| crystal | symmetry | system | theory | remark | result |
|---|---|---|---|---|---|
| Mg2STe | R3m | - | HISS+SOC | - | computed energy band gap 2.43 eV |
| zinc-blende InP | F-43m, No. 216 | H(i)-O(P) associate | r2SCAN | O_P–H_i(0) has rearranged away from the named sites | ε(0/2+) − E_v 0.48 eV |
| SnHg2P2Se | I-4m2, No. 119 | - | r2SCAN | - | bulk modulus B 60 GPa |
| Ca4P6O19 | P-1, No. 2 | Cl(O), lattice site 2i, frac. coords [0.18, 0.97, 0.44] | HSE06 | - | ε(1−/1+) − E_v 4.68 eV; E_c − ε(1−/1+) 2.76 eV |
| gadolinium silver chloride GdAg3Cl6 | C2, No. 5 | - | r²SCAN+rVV10 | - | net spin moment 0.70 Bohr magnetons per atom |
| barium lanthanum magnesium oxide BaLa2MgO5 | Immm, No. 71 | holes | HSE06 with spin–orbit coupling | - | Seebeck coefficient α for a doping density of 1e+18/cm³ at room temperature 702 μV/K; Seebeck coefficient α for a doping density of 1e+19/cm³ at room temperature 504 μV/K; Seebeck coefficient α for a doping density of 1e+20/cm³ at room temperature 311 μV/K; Seebeck coefficient α for a doping density of 1e+21/cm³ at room temperature 144 μV/K |
| Zn2Be3Se2Te3 | R3m, No. 160 | - | r2SCAN | - | lowest optical phonon frequency at Γ (imaginary shown as negative) 40.17 cm^-1 |
| CoPS | Pmn2_1, No. 31 | - | r2SCAN | - | threshold energy for strong absorption (10 per micrometer) 1.559 eV; reflectance at 589 nm 44.62 %; n(589 nm) 4.627; absorption index k at 589 nm 1.326; n(193 nm) 1.696; absorption index k at 193 nm 2.382 |